When Ru4V3Mg (space group P4/mmm) is calculated with DFT-r2SCAN, the optical dielectric constant (real part, 633 nm) is 16 and the imaginary part of the relative permittivity at 633 nm is 50. We ran DFT-PBEsol on Ni6Fe6CoMn3 (space group I4mm) (-1.5% uniaxial strain along [001]) and found that its a-axis lattice constant is 4.892 Å, its unit cell dimension c is 14.52 Å, its ρ_calc is 8.706 g/cc, its average nearest-neighbour interatomic distance is 2.445 Å, its shortest Mn–neighbor distance in the first coordination shell is 2.446 Å and its d_max from Mn to its first coordination shell is 2.581 Å. When K2LiTaSe4 (space group Fddd) is calculated with r²SCAN+rVV10, the principal component of the electric field gradient at the selenium site is 2.66 ×10²¹ V/m² and the selenium electric field gradient (EFG) asymmetry parameter is 0.63. When CdZnSSe (space group Cm) is calculated with DFT-PBEsol (remark: doubtful), the mean high-frequency relative permittivity is 6.923 and the n∞ (orientational average) is 2.631. When LaTa2O5N (space group Pc) is calculated with r²SCAN + SOC, the spin splitting of the valence band is 0.00 meV, the VB spin-splitting coefficient α is 0.05 eV Å, the spin splitting of the conduction band is 0.00 meV and the conduction band spin splitting parameter αc is 0.07 eV Å. When MgHgAs8 (space group P21) (temperature: 300) is calculated with DFT-r2SCAN, the c-axis phonon thermal conductivity κph at room temperature (Boltzmann transport equation, r²SCAN meta-GGA) is 0.64 W m-1 K-1. We ran r²SCAN+rVV10 on Sn6TeSe3S2 (space group C2/m) and found that its elastic tensor component C44 is 47.6 GPa, its elastic tensor component C55 is 15.6 GPa, its elastic tensor component C66 is 17.1 GPa, its elastic tensor component C15 is 17.3 GPa, its elastic tensor component C25 is 1.6 GPa and its elastic tensor component C35 is 0.7 GPa. We ran r²SCAN+rVV10 on MgBaSbH (space group P3m1) and found that its ΔEf is -0.92 eV per atom. We ran r²SCAN+rVV10 on ZrO2(111) (Fm-3m) on a SrV2O6(100) (Pnma) substrate and found that its W_sep is 0.339 J m⁻², its minimum distance across the interface d_min is 2.28 Å and its interface dipole (ID) is 0.604 eV. When PdNb2Ta8 (space group C2/m) is calculated with DFT-r2SCAN, the elastic tensor component C11 is 280 GPa, the elastic tensor component C12 is 165 GPa, the elastic tensor component C13 is 161 GPa, the elastic tensor component C22 is 282 GPa, the elastic tensor component C23 is 156 GPa and the elastic tensor component C33 is 280 GPa. When the (100) surface of Rh2MnO4 (space group Fd-3m) (terminated by a half-occupied layer of Mn, with 2 O beneath, from the bulk band edges) is calculated with r²SCAN+U, the surface ionization potential is 4.60 eV. When Mn5MgO8 (space group I-4m2) is calculated with r²SCAN+U, the E_VBM − E_VBM(opposite spin) is 0.24 eV and the opposite-spin conduction band edge above the CBM is 0.02 eV. We ran DFT-HSE06 on vacancy-mediated Y diffusion on the In sublattice in In2O3 (space group Ia-3) (bixbyite, 3- charge state) and found that its barrier to long-range migration in three dimensions is 2.35 eV and its maximum saddle-point energy of jumps in which the solute moves is 2.43 eV. We ran DFT-r2SCAN on Rh7Sc4Si6 (space group Im-3m) and found that its density of states at the Fermi energy is 0.47 per eV per atom. We ran r²SCAN+rVV10 on CmHI2 (space group R3m) and found that its mean atomic basin volume of curium from Bader analysis is 19.4 Å³, its mean H Bader volume is 8.0 Å³ and its mean I Bader volume is 41.4 Å³. We ran DFT-HSE06 on Co2Tl3Br8 (space group P-1) and found that its calculated single-spin-channel band gap is 3.45 eV.